Calculated properties

Task: estimate the DFT (r2SCAN) result for PScTeY (R3m).
Answer: wavelength of the dip in reflectivity 560 nm and dip reflectance 31 %

Q: What does DFT (r2SCAN) give for Ni2Pt3Ru4 (C2/m)?
A: The average Ni Bader charge is 0.19 e, the average Ru Bader charge is 0.21 e and the average Pt Bader charge is -0.41 e.

Q: What does HSE06 + spin-orbit coupling give for holes in AgS2SeSrY (Cmcm)?
A: The maximum S²σ/τ at 300 K is 8.3 ×10¹⁰ W/(m K² s), the maximum S²σ/τ at 600 K is 23 ×10¹⁰ W/(m K² s) and the maximum S²σ/τ at 900 K is 35 ×10¹⁰ W/(m K² s).

Q: What does PBEsol + spin-orbit coupling give for YIrSi3 (I4mm)?
A: The Tc assuming an effective Coulomb repulsion μ* of 0.10 is 0.57 K and the Tc assuming an effective Coulomb repulsion μ* of 0.16 is 0.00 K.

Task: estimate the vdW-DF-C09 result for melilite-type CuO7Si2Sr2.
Answer: maximum site-projected spin moment 0.592 μB

Q: What does DFT-PBEsol give for the (111) face of BaK3Mo2Nb2O12 (Fdd2)?
A: The specific surface energy is 1.15 J/m².

Q: What does DFT (r2SCAN) give for BaMg9Zn2 (I4_1/amd)?
A: The optical dielectric constant (real part, 633 nm) is -22 and the imaginary part of the dielectric function at 633 nm is 22.

Task: estimate the r2SCAN+rVV10 result for Cs2HfS4Zn (Fddd).
Answer: electron occupation of the 5p subshell per cesium atom 6.0, VBM-referenced center of mass of the occupied Cs 5p partial DOS -7.39 eV, electron occupation of the 3d subshell per zinc atom 10, VBM-referenced center of mass of the occupied Zn 3d partial DOS -5.81 eV, electron occupation of the 5d subshell per hafnium atom 2.9 and electron occupation of the 3p subshell per sulfur atom 4.9